Computed values

1. trigonal K<sub>3</sub>NaB<sub>2</sub>O<sub>6</sub> [P-3m1, No. 164]: r2SCAN electron density-of-states effective mass 17 m₀, 300 K effective density of conduction-band states N<sub>C</sub> 1.8e+21 per cm³, energy separation to the next conduction band of the same spin 0.00 eV, hole effective mass 5.1 m₀, valence band DOS mass 7.9 m₀, effective density of states in the valence band at 300 K 5.5e+20 per cm³
2. rhombohedral Sr<sub>3</sub>B<sub>2</sub>O<sub>6</sub> [R-3c, No. 167]: r2SCAN root-mean-square displacement of Sr along one axis at 298 K 0.094 angstrom, root-mean-square displacement of B along one axis at 298 K 0.091 angstrom, root-mean-square displacement of O along one axis at 298 K 0.108 angstrom
3. aluminum arsenide (AlAs), Si on the Al site: r²SCAN with HSE06 band edges (remark: further charges may be stable) no. of unpaired e⁻ (charge +1) 0.00, no. of unpaired e⁻ (charge 0) 1
4. triclinic AgSO<sub>4</sub>·H<sub>2</sub>O [P-1, No. 2]: r2SCAN E<sub>hull</sub> 0.0 meV atom⁻¹, cohesion energy 3.78 eV atom⁻¹, ρ<sub>calc</sub> 3.65 g/cm3
5. cobalt selenide (CoSe<sub>2</sub>), (100) thin film, ca. 9 Å thick, outermost selenium exchanged for sulfur: rMS-RPBEl electronic DOS in a window of about ±0.2 eV centered on the Fermi energy 0.712 states/eV per atom
6. Fr₂RbBiH₃F₃ [Fmm2]: r2SCAN average volume per atom 24 A^3/atom
7. Y3ScGe2C [Immm]: r2SCAN mean Bader basin volume V<sub>Bader</sub> of Y 16.6 Å³, mean Bader basin volume V<sub>Bader</sub> of Sc 11.3 Å³, mean Bader basin volume V<sub>Bader</sub> of Ge 38.9 Å³, mean Bader basin volume V<sub>Bader</sub> of C 17.0 Å³
8. CuAuGa2O4 [P-6m2], Mg on Cu's site: r²SCAN with HSE06 band edges (remark: further charges may be stable) (+/0) charge transition level below the CBM 0.05 eV